First-principles data

Task: estimate the r2SCAN+SOC result for LaLuZrGa2 in I-4m2 (under 4 GPa pressure).
Answer: average DOS within approximately ±0.2 eV of the Fermi level 0.941 states/eV per atom

Task: estimate the r2SCAN+rVV10 result for the (100) surface of NdPt2In7 in I4/mmm.
Answer: electron work function 4.3 eV

Q: What does r2SCAN give for UNpN4 in R-3m?
A: The first-neighbor distance r(Np–N) is 2.26 Å and the first-neighbor distance r(U–N) is 2.27 Å.

Task: estimate the r2SCAN result for BaAlSi in P-6m2.
Answer: calculated electronic band gap 0.0 eV

Task: estimate the PBEsol result for Li3InAl2S6 in I-4.
Answer: V/N 20 Å³/atom

Q: What does r2SCAN+U+rVV10 give for vacancy-ordered double perovskite cesium hexachlorotungstate(IV)?
A: The maximum spin moment within an atomic sphere is 1.27 Bohr magnetons.

Q: What does r2SCAN give for C49-TiSi2 on InGaAs2(110)?
A: The areal energy density of the interface is 0.51 J/m^2.

Task: estimate the r2SCAN result for Nb3B2 in P4/mbm.
Answer: density 7.86 g/cm³, energy relative to the most stable decomposition products -33 meV per atom, cohesive energy per atom 7.03 eV per atom and N(EF) 0.27 per eV per atom
When Nb3B2 (P4/mbm) is measured, the density is 8 g/cm³ (X-ray).

Q: What does r2SCAN give for AgP2 in P21/c?
A: The formation energy per atom is -0.1 eV per atom.
Measurements on it find a formation enthalpy of -44.3 kJ/mol.

Q: What does HSE06 give for B on Ga's site next to Sc on Ga's site in wurtzite GaN in P63mc?
A: The association energy (p-type limit, EF = Ev, energy released on pairing) is 0.46 eV, the association energy (EF = Ev + Eg/2, energy released on pairing) is 0.13 eV, the association energy (n-type limit, EF = Ec, energy released on pairing) is 0.13 eV and the association energy (neutral pair from neutral constituents, energy released on pairing) is 0.13 eV.

Task: estimate the r2SCAN+U result for perovskite thulium orthochromite (absolute temperature 600 K).
Answer: median free path of the heat carriers 34 nm, median speed of heat-carrying phonons 3.1 km s⁻¹ and median lifetime of heat-carrying phonons 10 ps

Task: estimate the r2SCAN result for the (110) surface of Hf5Ru4In in P4/mmm (9.0 Å film).
Answer: average DOS within approximately ±0.2 eV of the Fermi level 0.613 states/eV per atom